{"compound": "KBaPdTaO₆", "space_group": "R3m, No. 160", "method": "r2SCAN+rVV10", "unit cell volume (hexagonal axes) [Å³]": 1197, "number of atoms in the cell": 90}
{"compound": "zinc aluminate spinel", "space_group": "Fd-3m, No. 227", "method": "DFT (PBEsol)", "unit cell volume [Å³]": 529.6, "number of atoms in the cell": 56, "volume per atom [Å³]": 9.458}
{"compound": "La₂MgCo₂", "space_group": "P4/mbm, No. 127", "method": "r2SCAN meta-GGA", "unit cell volume [Å³]": 239.8, "number of atoms in the cell": 10}
{"compound": "HZO (HfZrO₄)", "space_group": "P-4m2, No. 115", "method": "DFT (PBE)", "unit cell volume (6 atoms) [Å³]": 68.33}
{"compound": "In₃Se", "space_group": "Imm2, No. 44", "method": "HSEsol", "unit cell volume [Å³]": 207.9, "number of atoms in the cell": 8}
{"compound": "MgZn₂SeTe₂", "space_group": "Imm2, No. 44", "method": "PET-OMAD-S+D3(BJ) (machine-learned potential)", "unit cell volume [Å³]": 318.6, "number of atoms in the cell": 12}
{"compound": "TiSnGe2O8", "space_group": "Immm", "method": "SevenNet-0+D3(BJ) (machine-learned potential)", "unit cell volume (24 atoms) [Å³]": 251.6}
{"compound": "Pd₄Au₃In₂", "space_group": "C2/m, No. 12", "method": "r2SCAN meta-GGA", "unit cell volume (18 atoms) [Å³]": 302.7}
{"compound": "spinel AgIn₅S₈", "method": "r2SCAN meta-GGA", "unit cell volume [Å³]": 1288, "number of atoms in the cell": 56}
{"compound": "LaOF", "space_group": "P42/mmc", "method": "r2SCAN meta-GGA", "unit cell volume (Z = 4) [Å³]": 190.1}
{"compound": "K2NiF4-type Sr₂MoO₄", "method": "DFT (PBE)", "unit cell volume [Å³]": 199.8, "number of formula units Z": 2}
{"compound": "Mg₂Rh₁₀H₃", "space_group": "P-3m1, No. 164", "method": "r2SCAN meta-GGA", "unit cell volume [Å³]": 176.0, "number of atoms in the cell": 15}
{"compound": "Rb₂BaU₂S₇", "space_group": "I4/mmm, No. 139", "method": "r2SCAN+rVV10", "unit cell volume (Z = 2) [Å³]": 719.5, "volume per atom [Å³]": 29.98}
{"compound": "Pt₃CuAl₂", "space_group": "P3m1, No. 156", "method": "MACE-MPA-0 (machine-learned potential)", "unit cell volume (6 atoms) [Å³]": 88.51}
{"compound": "CuNi₂IO₆", "space_group": "R3, No. 146", "method": "r2SCAN meta-GGA", "remark": "doubtful", "unit cell volume (hexagonal axes) [Å³]": 321.7, "number of atoms in the cell": 30, "volume per atom [Å³]": 10.72}
{"compound": "Mg₃Hf₂ZrN₆", "space_group": "C2/m, No. 12", "method": "PET-OMat-S (machine-learned potential)", "unit cell volume [Å³]": 274.5, "number of formula units Z": 2}